{"formula": "Cl6 Li1 Mo1 Na1", "sg": "#163", "xc": "r2SCAN+U shifted to the HSE06 gap", "calculated onset–gap separation (E_onset − E_gap) [eV]": 0.24, "optical absorption edge at 10 μm⁻¹ (direct transitions only) [eV]": 2.87, "coefficient of direct absorption for 589 nm light [per μm]": 0.50, "ideal solar cell efficiency for a 0.5 μm thick absorber with direct absorption only [%]": 22.8}